At the r²SCAN level, RhSn2 (#140) shows a vibrational entropy at 50 K of 15.9 J/(mol K), a vibrational entropy at 100 K of 47.7 J/(mol K), a vibrational entropy at 200 K of 93.0 J/(mol K), a vibrational entropy at 298 K of 121.5 J/(mol K), a vibrational entropy at 600 K of 172.8 J/(mol K) and a vibrational entropy at 1000 K of 210.9 J/(mol K).

At the r²SCAN level, Mg2InTaO6 (#146) shows a vibrational entropy at 50 K of 8 J/(mol K), a vibrational entropy at 100 K of 36 J/(mol K), a vibrational entropy at 200 K of 108 J/(mol K), a vibrational entropy at 298 K of 175 J/(mol K), a vibrational entropy at 600 K of 324 J/(mol K) and a vibrational entropy at 1000 K of 445 J/(mol K).

At the r²SCAN level, ZnMoO4 (P2/c) shows a vibrational entropy at 50 K of 6.6 J/(mol K), a vibrational entropy at 100 K of 27.6 J/(mol K), a vibrational entropy at 200 K of 74.4 J/(mol K), a vibrational entropy at 298 K of 114.6 J/(mol K), a vibrational entropy at 600 K of 202.8 J/(mol K) and a vibrational entropy at 1000 K of 274.8 J/(mol K). Experimentally, ZnMoO4 (P-1) has a standard entropy of 133.72 J/(mol K).

At the r2SCAN+rVV10 level, LaCuSb2 (#129) shows a vibrational entropy at 50 K of 26.8 J/(mol K), a vibrational entropy at 100 K of 72.0 J/(mol K), a vibrational entropy at 200 K of 133.2 J/(mol K), a vibrational entropy at 298 K of 171.6 J/(mol K), a vibrational entropy at 600 K of 240.4 J/(mol K) and a vibrational entropy at 1000 K of 291.2 J/(mol K).